Simulation summary

| Crystal | Space group | Method | Result |
|---|---|---|---|
| SrScSi4N7 | P63mc, hexagonal | r2SCAN | electron effective mass in the ab plane 1.1 mₑ; electron effective mass along the c axis 1.4 mₑ |
| Cs4HBrCl2 | P2/m | r2SCAN+rVV10 | electron effective mass along b 0.61 mₑ; electron effective mass along a direction 7° from [101] 0.71 mₑ; electron effective mass along a direction 7° from [10−1] 0.97 mₑ |
| K6BaO4 (potassium barium oxide) | P63mc, hexagonal | r2SCAN | electron effective mass in the ab plane 0.57 mₑ; electron effective mass along the c axis 0.51 mₑ |
| Tl2LaCeSe4 (thallium lanthanum cerium selenide) | P2/m, monoclinic | r2SCAN+rVV10 | electron effective mass along b 5.8 mₑ; electron mass 17° off the a-axis 8.3 mₑ; electron effective mass at 17° from the normal to the ab plane 14 mₑ |